Calculated properties

With r2SCAN meta-GGA, we obtain for Ca<sub>2</sub>PdCu<sub>3</sub>Sb<sub>4</sub> in P-4m2 an abs. cross section per particle volume (small sphere in water, 400–700 nm) of 17 μm²/μm³ and an abs. cross section per particle volume (small sphere in water, 700–1350 nm) of 8.5 μm²/μm³. With r2SCAN meta-GGA, we obtain for Nb2S3 in C2/m an elastic stiffness C11 of 126 GPa, an elastic stiffness C12 of 65.5 GPa, an elastic stiffness C13 of 62.3 GPa, an elastic stiffness C23 of 69.2 GPa and an elastic stiffness C33 of 170 GPa. Calculations on C<sub>13</sub>H<sub>14</sub>FIN<sub>2</sub> in P-1 with r²SCAN+rVV10 yield an elastic stiffness C45 of -1.4 GPa, an elastic stiffness C46 of -0.5 GPa and an elastic stiffness C56 of 1.4 GPa. With r2SCAN meta-GGA, we obtain for Zr<sub>2</sub>Ga<sub>3</sub>Al<sub>3</sub> in Pmmm a G-modulus of 50.8 GPa, a Young modulus of 131 GPa, a Poisson ratio (ν) of 0.29, a calculated density of 5.78 g/cm^3, a bulk modulus under hydrostatic loading of 106 GPa and a universal anisotropy factor A<sub>U</sub> of 0.18. With r²SCAN+rVV10 with HSE06 band edges, we obtain for fluorine on the oxygen site in C<sub>9</sub>H<sub>8</sub>O<sub>4</sub>S in P-1 (2i, frac. coords. 0.24 0.61 0.89, atomic μ fixed by the host's decomposition phases) a formation energy for E<sub>F</sub> in the middle of the band gap of 2.18 eV. Calculations on Cs2InBiI6 in Fm-3m (-1.5% biaxial strain in the (111) plane) with r2SCAN meta-GGA yield an elastic strain energy of 1.276 meV atom⁻¹ and a mean in-plane normal stress in the tension-positive convention of -0.262 GPa. With r2SCAN meta-GGA, we obtain for the 121Sb Mössbauer spectrum of TaPd9Sb2 in P4/mmm an antimony isomer shift referenced to InSb of 0.96 mm/s and a Sb Mössbauer quadrupole coupling constant e²qQ of 0.20 mm/s. Calculations on Ca<sub>2</sub>AlTaO<sub>6</sub> in I4/m with r2SCAN meta-GGA yield a formation energy relative to the convex hull of 15 meV atom⁻¹, a cohesive energy (E<sub>coh</sub>) of 6.63 eV per atom, a calculated density of 5.75 g/cm^3 and a formation enthalpy with spin-orbit coupling of -3.349 eV per atom. With r²SCAN with HSE06's shift, we obtain for amorphous Sb<sub>33</sub>Te<sub>54</sub>Se<sub>13</sub> (at.%) (remark: a learned potential made the glass; this method failed a lab check: Tauc gap, between like materials) a calculated Tauc gap of 0.688 eV. Calculations on As2TeSe6 in C2/m with r²SCAN+rVV10 yield a 4s orbital population per As atom (occupied states) of 1.8, a centroid of the occupied As 4s PDOS (E<sub>F</sub> = 0) of -10.62 eV, a 4p orbital population per As atom (occupied states) of 2.8, a 5s orbital population per Te atom (occupied states) of 1.9, a centroid of the occupied Te 5s PDOS (E<sub>F</sub> = 0) of -11.88 eV and a 5p orbital population per Te atom (occupied states) of 3.2. With PET-OMat-S (machine-learned potential), we obtain for Si substituting for Ru in RuAl2 in I4/mmm (1 in 9) a ΔE<sub>sub</sub> of 3.6 eV. With HSE06+D3(BJ), we obtain for MgV<sub>2</sub>Br<sub>6</sub> in C2/m (lattice parameters set to MgV<sub>2</sub>Cl<sub>6</sub> values) a calculated bandgap energy of 3.2 eV. Calculations on gadolinium metal (Gd) in Fm-3m with r2SCAN meta-GGA yield an abs. cross section per particle volume (small sphere in water, 400–700 nm) of 19 μm²/μm³ and an abs. cross section per particle volume (small sphere in water, 700–1350 nm) of 6.8 μm²/μm³. Calculations on Mg2CdSc6In3 in C2/m with DFT (PBEsol) yield a lowest optical-branch frequency at the BZ center (negative for an imaginary mode) of 56.76 cm⁻¹. With r²SCAN+SOC, we obtain for Co3Ir in Pnma an anisotropy constant K of 3.96 MJ/m³, a magnetic anisotropy energy (MAE) of 0.39 meV per magnetic atom, an anisotropy field B<sub>a</sub> of 6.5 T, a magnetic hardness parameter κ of 1.47, a theoretical (BH)_max of 461 kJ/m³ and a magnetic polarization J (spin only) of 1.52 T. Calculations on TlBr<sub>2</sub>F in C2/m with r²SCAN+rVV10 yield a 6s orbital population per Tl atom (occupied states) of 1.0, a band center ε_6s − E<sub>VBM</sub> of occupied Tl states of -5.49 eV, a 6p orbital population per Tl atom (occupied states) of 0.8, a band center ε_6p − E<sub>VBM</sub> of occupied Tl states of -2.65 eV, a 4p orbital population per Br atom (occupied states) of 5.2 and a band center ε_4p − E<sub>VBM</sub> of occupied Br states of -1.27 eV. With r²SCAN+SOC, we obtain for CB electrons in Sr<sub>5</sub>Mo<sub>2</sub>N<sub>7</sub> in P-1 a maximum PF/τ at 300 K of 6.8 ×10¹⁰ W/(m K² s), a maximum PF/τ at 600 K of 12 ×10¹⁰ W/(m K² s) and a maximum PF/τ at 900 K of 14 ×10¹⁰ W/(m K² s). With r²SCAN+U+rVV10, we obtain for MoNBr<sub>2</sub> in Ama2 a bulk modulus B of 30 GPa. Calculations on the oxygen vacancy in double perovskite Sr<sub>2</sub>NdTaO<sub>6</sub> (4e Wyckoff site, (x, y, z) = (0.18, 0.04, 0.27)) with r²SCAN with HSE06 band edges (remark: further charges may be stable) yield a ZPL for capture of a valence-band hole (initial charge state +1) of 3.52 eV, a Franck-Condon shift d<sub>FC</sub> for capture of a hole by a center of charge +1 of 1.10 eV, an average phonon energy for hole capture in charge state +1 of 50 meV, a lower bound on the Huang–Rhys factor S for hole capture in charge state +1 of 22.1, a ΔE<sub>b</sub> (classical, nonradiative hole capture, q = +1) of 1.33 eV and a PL peak position for radiative hole capture by the +1 charge state of 2.42 eV. With r2SCAN meta-GGA, we obtain for Nb5Si3 in I4/mcm a Nb 4d contribution to N(E<sub>F</sub>) in states per eV per Nb atom of 0.61 and a Si 3p contribution to N(E<sub>F</sub>) in states per eV per Si atom of 0.12. Calculations on Li<sub>14</sub>Mn<sub>2</sub>Se<sub>9</sub> in P-3 with r2SCAN meta-GGA yield a cell volume per atom of 20 Å3/atom. Calculations on Y<sub>2</sub>PdGa in Amm2 with DFT-LDA yield a cell volume per atom of 22 Å3/atom. Calculations on La<sub>2</sub>Al<sub>3</sub>Ge in Pmm2 with r2SCAN meta-GGA yield a CIE 1976 lightness of 74, a colour parameter a* of 4, a b* of 1 and a metric chroma C*<sub>ab</sub> of 4. Calculations on Fm-3m LaSe(100) on Pnma YF3(010) with r²SCAN+rVV10 (remark: this method failed a lab check: work of separation) yield a W<sub>sep</sub> of 0.572 J m-2.